Simulation summary

a-Si-B-Al-P-O (cation ratio Si:B:Al:P = 42:21:20:17)
functional: r²SCAN with HSE06's shift
remark: a learned potential made the glass
computed Tauc gap: 7.494 eV
index of refraction (n) for 633 nm light: 1.462

pyrochlore gadolinium titanate
functional: PBEsol
remark: has imaginary modes
high-frequency dielectric constant: 6.24
index of refraction: 2.50
optical anisotropy Δn: 0.000
sub-gap reflectivity R: 0.183
electronic contribution to the polarizability: 19.7 Å³ per formula unit
highest longitudinal-optic (LO) polar mode frequency: 687 cm^-1
observed: Gd2Ti2O7 (Fd-3m): refractive index = 2.34 (film, approximate)

Pt2PdMgO6 (space group Cmmm, No. 65), antisite palladium on the magnesium sublattice, in equilibrium with the phases into which the crystal would decompose
functional: r²SCAN with HSE06 band edges
defect formation energy at mid-gap: 1.08 eV

Ti2PdBi (space group P-3m1)
functional: r²SCAN+rVV10
Ti–Pd nearest-neighbor distance: 2.59 Å
Pd–Bi nearest-neighbor distance: 2.87 Å

AgLaBaTeSe2 (space group Cmcm, No. 63)
functional: r²SCAN+rVV10
computed minimum direct energy gap: 1.71 eV
computed band-gap energy (incl. SOC): 1.47 eV

RhTlCsF6 (space group P312, No. 149)
functional: r²SCAN
in-plane (ab) hole effective mass: 19 m_0

InZn8Y3 (space group R3m, No. 160)
functional: r²SCAN
Re εr at 633 nm wavelength: -16
imaginary permittivity ε″ at 633 nm: 23

GaInIrCa (space group C2/m, No. 12)
functional: r²SCAN
plasma energy: 4.37 eV
vF,rms: 5.66 ×10⁵ m/s
interconnect figure of merit ρλ: 15.4 ×10⁻¹⁶ Ω m²
lowest plasma frequency ωp: 2.80 eV
maximum plasma frequency: 5.24 eV
ρλ product along the best axis: 10.8 ×10⁻¹⁶ Ω m²

TlYSe2 (space group R-3m)
functional: HSE06
computed minimum direct energy gap: 2.58 eV
computed band-gap energy (incl. SOC): 1.62 eV
computed direct band gap with SOC: 2.43 eV

CoV3O8 (space group P1)
functional: r²SCAN+U shifted to the HSE06 gap
n at 589 nm along the indicatrix axis 42° from the crystallographic c axis: 2.03
refractive index for 589 nm light polarised at an angle of 42° to the a-axis: 2.07
index of refraction at 589 nm along a principal axis tilted 7° from b: 2.10

C8H11ClCuN2O3S (space group P-1, No. 2)
functional: r²SCAN+rVV10
μ_Cu: 0.64 μB
μ_Cl: 0.06 μB

La2Ni4InGe3 (space group P-4m2)
functional: r²SCAN
calculated density: 7.87 g/cc

SnAgZr6 (space group Pm-3, No. 200)
functional: r²SCAN
VRH Poisson's ratio: 0.269
polycrystalline longitudinal elastic wave velocity vl: 4.984 km s⁻¹
transverse sound velocity vt of the polycrystalline aggregate: 2.804 km s⁻¹
Debye temperature (elastic): 332.5 K

Fe2ZnGa (space group P4/mmm)
functional: r²SCAN
4p orbital population per Ga atom (occupied states): 3.0
Ga 4p-band center vs. EF (occupied states): -3.85 eV

VCrRbO3F3 (space group P3, No. 143)
functional: r²SCAN+U
remark: the magnetic order is undecided
net spin moment: 0.33 μ_B/atom

Fe2Ca5N6 (space group C2/c, No. 15), double counting: following, bands: pbesol, kelvin: 600
functional: PBEsol+DMFT at 600 K, paramagnetic
paramagnetic DMFT band gap: 0.0 eV
DMFT local moment m_loc on long timescales: 1.66 μB
DMFT local moment μ_loc (instantaneous): 2.28 μB

NaP4N7 (space group C2/c, No. 15)
functional: r²SCAN
calculated density: 3.08 g/cc
formation energy with respect to competing phases: -33 meV atom⁻¹
crystal binding energy relative to isolated atoms: 4.62 eV per atom

AgPtBa6 (space group Amm2, No. 38), on the lattice of Ca6PtAg
functional: PET-OMat-S (machine-learned potential)
minimum optical phonon frequency ω_min at the Γ point (imaginary modes negative): 42.36 cm^-1

Mo2O5 (space group Cccm)
functional: r²SCAN+U
maximum altermagnetic spin splitting: 0.96 eV
mean altermagnetic band splitting: 0.277 eV
energy of the lowest non-altermagnetic order relative to the lowest altermagnetic order: 0.5 meV per magnetic atom

CsH4I3 (space group C2/m, No. 12)
functional: r²SCAN+rVV10
E_hull: 31 meV atom⁻¹
crystal binding energy relative to isolated atoms: 2.26 eV per atom
calculated density: 3.50 g/cc
formation energy per atom including spin-orbit coupling: -0.443 eV per atom

Sn2MnI6 (space group P-31m, No. 162)
functional: r²SCAN+U+rVV10
rms displacement of Mn along c at 298 K: 0.181 Å
Mn RMS displacement ⊥ c at 298 K: 0.156 Å
rms displacement of Sn along c at 298 K: 0.189 Å
Sn RMS displacement ⊥ c at 298 K: 0.149 Å
rms displacement of I along c at 298 K: 0.160 Å
I RMS displacement ⊥ c at 298 K: 0.164 Å

Fm-3m RbCl(100) on Pbcn AlTaO4(010)
functional: r²SCAN+rVV10
work of separation W_sep: 0.842 J/m²
closest atomic contact across the interface: 2.53 Å
interfacial dipole: -2.07 eV

Co2Fe3 (space group C2/m), +2.4% biaxial strain in the (001) plane
functional: PBEsol
minimum optical phonon frequency ω_min at the Γ point (imaginary modes negative): 147.1 cm^-1

Zn3CdTe4 (space group Cm, No. 8), (010)-oriented surface, 8.7 Å film
functional: HSE06
mean NN distance: 2.636 Å
vertical distance between the film's topmost and bottommost nuclei: 7.306 Å
shortest interatomic contact: 2.597 Å